Calculated properties

## La$_3$Sc$_5$O$_{12}$ (space group Ia-3d), absolute temperature 600 K
DFT (r2SCAN) results
cubic forces at classical thermal displacements percent of harmonic: 21
four phonon percent of heat carrying phonons scattering: 8
tunnelling percent of conductivity: 42